Calculated properties

Crystal	Space group	Case	Method	Remark	Result
CuC₃NH₄I	No. 2	S at the N position (SN)	r2SCAN+rVV10 with HSE06 band edges	-	(0/1−) defect level above the top of the valence band 1.94 eV; (0/1−) defect level below the bottom of the conduction band 0.09 eV
1T-zirconium disulfide	-	Al at the Zr position (AlZr)	DD-RSH-CAM	-	(1+/1−) defect level above the top of the valence band 0.46 eV; (1+/1−) defect level below the bottom of the conduction band 1.38 eV
Rb₂Ag₄S₃	No. 12	vacancy on the S sublattice (VS), Wyck. 4i, x/a = 0.03, y/b = 0, z/c = 0.77	r2SCAN with HSE06 band edges	further charges may be stable	(2+/0) defect level above the top of the valence band 0.40 eV; (2+/0) defect level below the bottom of the conduction band 0.53 eV
Ba2B4Se13	P21/c	Cl on Se's site, site 4e at 0.46 0.23 0.94	DD-RSH-CAM	-	(1+/0) defect level above the top of the valence band 1.08 eV; (1+/0) defect level below the bottom of the conduction band 1.63 eV; (0/1−) defect level above the top of the valence band 1.22 eV; (0/1−) defect level below the bottom of the conduction band 1.49 eV
HoPdBi	F-43m	Ho vacancy	hybrid DFT (HSE06)	4f levels left out	(0/1−) defect level above the top of the valence band 0.00 eV; (0/1−) defect level below the bottom of the conduction band 0.14 eV; (1−/2−) defect level above the top of the valence band 0.03 eV; (1−/2−) defect level below the bottom of the conduction band 0.11 eV; (2−/3−) defect level above the top of the valence band 0.07 eV; (2−/3−) defect level below the bottom of the conduction band 0.07 eV
Cd₄OS₃	No. 31	S-on-Cd antisite defect (SCd), crystallographic site 2a located at 0, 0.82, 0.45	r2SCAN with HSE06 band edges	-	(2+/1+) defect level above the top of the valence band 0.68 eV; (2+/1+) defect level below the bottom of the conduction band 1.09 eV; (1+/0) defect level above the top of the valence band 0.87 eV; (1+/0) defect level below the bottom of the conduction band 0.90 eV
alpha-lanthanum metaborate	-	N at the O position (NO), on the 8f position with (x, y, z) = (0.11, 0.11, 0.72)	r2SCAN with HSE06 band edges	-	(0/1−) defect level above the top of the valence band 2.61 eV; (0/1−) defect level below the bottom of the conduction band 4.79 eV
HfZrO4	Pc	Sc on Hf's site next to Y on Hf's site, an ordered alloy	PBE0	-	(0/2−) defect level above the top of the valence band 1.39 eV
Ca3SiO	Imma	Ho on Ca's site, site 4e at 0 0.25 0.04	hybrid DFT (HSE06)	4f levels left out	(1+/0) defect level above the top of the valence band 0.59 eV; (1+/0) defect level below the bottom of the conduction band 0.00 eV
Ag3AuSe2	I4132	Sm on Ag's site	DD-RSH-CAM	further charges may be stable; 4f levels left out	(2+/1+) defect level above the top of the valence band 0.91 eV; (2+/1+) defect level below the bottom of the conduction band 0.03 eV; (1+/0) defect level above the top of the valence band 0.94 eV; (1+/0) defect level below the bottom of the conduction band 0.00 eV
alumina (Al₂O₃)	No. 33	Co at the Al position (CoAl), crystallographic site 4a located at 0.18, 0.66, 0.01	r2SCAN with HSE06 band edges	-	(1+/0) defect level above the top of the valence band 1.43 eV; (1+/0) defect level below the bottom of the conduction band 5.57 eV; (0/1−) defect level above the top of the valence band 3.47 eV; (0/1−) defect level below the bottom of the conduction band 3.53 eV; (1−/2−) defect level above the top of the valence band 6.06 eV; (1−/2−) defect level below the bottom of the conduction band 0.94 eV
Na₄AgF₅	No. 71	H interstitial (Hᵢ)	DD-RSH-CAM	-	(1+/1−) defect level above the top of the valence band 5.24 eV; (1+/1−) defect level below the bottom of the conduction band 2.45 eV
AgCuGa2O4	P-6m2	F on O's site, site 2g at 0 0 0.18	r2SCAN with HSE06 band edges	-	(1+/0) defect level above the top of the valence band 1.58 eV; (1+/0) defect level below the bottom of the conduction band 0.06 eV
a-SiN₁.₃₃₃	-	Yb at the Si position (YbSi), site-averaged	DFT (r2SCAN)	the same calculation in HSE06 failed its lab check in oxides; a learned potential made the glass	(0/1−) defect level above the top of the valence band 0.37 eV; (1−/2−) defect level above the top of the valence band 2.61 eV
TiSn₃O₈	No. 71	Al at the Ti position (AlTi)	r2SCAN with HSE06 band edges	further charges may be stable	(0/1−) defect level above the top of the valence band 0.78 eV; (0/1−) defect level below the bottom of the conduction band 2.99 eV
AgZn₂InS₄	No. 121	H interstitial (Hᵢ)	r2SCAN with HSE06 band edges	-	(1+/1−) defect level above the top of the valence band 1.87 eV; (1+/1−) defect level below the bottom of the conduction band 0.31 eV